Computed values

HSE06 hybrid DFT predicts that MnSrSeO6 in #149 (remark: other calculations of this phase find no net moment) has a total magnetic moment per formula unit of 3.00 μB.
r2SCAN meta-GGA gives Ba3Ga4O14As2 in #150 a total magnetic moment per formula unit of 0.00 μB.